First-principles data

Zn$_{4}$Te$_{3}$Se [I$\bar{4}$2m] | r2SCAN | compression modulus 53 GPa
CaMg$_{3}$Ni$_{8}$ [R3m] | r2SCAN | compression modulus 125 GPa
Ba$_{2}$ZrO$_{4}$ [Pbam] | r2SCAN | compression modulus 105 GPa
RbAuTe$_{2}$ [P4/mbm] | r2SCAN+rVV10 | compression modulus 22 GPa
Zn$_{3}$S$_{2}$Te [P6$_{3}$mc] | PET-OMAD-S (machine-learned potential) | compression modulus 63 GPa
Li$_{7}$Mg$_{6}$Pd$_{6}$AgSn$_{7}$ [R3] | r2SCAN+rVV10 | compression modulus 79 GPa
TiTaNb$_{4}$ [C2/m] | r2SCAN | compression modulus 166 GPa
Hf$_{6}$Ga$_{2}$As [P$\bar{6}$2m] | r2SCAN | compression modulus 135 GPa
Pd$_{4}$Cu$_{2}$Ag [R$\bar{3}$m] | r2SCAN | compression modulus 163 GPa
Ba$_{6}$Pt$_{2}$Zn [P$\bar{3}$1m] | r2SCAN | compression modulus 18 GPa
Li$_{2}$YbGeS$_{4}$ [I$\bar{4}$2m] | r2SCAN+rVV10 | compression modulus 50 GPa
La$_{3}$NiPt$_{2}$Sn$_{3}$ [P$\bar{6}$2m] | r2SCAN | compression modulus 94 GPa
Cd4GeS6 [Cc] | r2SCAN | compression modulus 40 GPa
Mg$_{3}$TiRh$_{4}$ [P4/mmm] | PBEsol | compression modulus 149 GPa
Sc$_{12}$Co$_{5}$Ga [Immm] | r2SCAN | compression modulus 75 GPa
LiZn$_{2}$AlSe$_{4}$ [I$\bar{4}$], lattice parameters set to LiCd$_{2}$AlSe$_{4}$ values | PET-MAD-S 1.6 (machine-learned potential) | compression modulus 30 GPa
Cu$_{2}$CdSnS$_{4}$ [Pmn2$_{1}$] | r2SCAN | compression modulus 71 GPa
Li$_{3}$UO$_{4}$ [I4/mmm] | r2SCAN+U | compression modulus 104 GPa
InN [Pbam] | r2SCAN | compression modulus 134 GPa; vs expt.: InN (wurtzite, P63mc): bulk modulus = 125.5 GPa (X-ray diffraction)
Ca$_{2}$Mg$_{3}$Ag$_{2}$ [C2/m] | r2SCAN | compression modulus 41 GPa
Ta$_{2}$VMnFe$_{2}$Sb$_{3}$ [P3m1] | r2SCAN | compression modulus 139 GPa
Sc$_{3}$Mn$_{2}$Pd [P4/mmm] | PBEsol | compression modulus 87 GPa
TiICl$_{2}$ [P$\bar{1}$] | r2SCAN+U+rVV10 | compression modulus 16 GPa
CrMoS$_{4}$ [P$\bar{6}$m2] | r2SCAN+rVV10 | compression modulus 49 GPa